DFT results

K₂CaMgAs₂ (#115) by HSE -> lowest optical phonon at the zone centre (negative if imaginary) 74.85 cm⁻¹
C₅H₅NO₃S (#14) by HSE06+D3(BJ) -> mean electron effective mass 2.15 m_e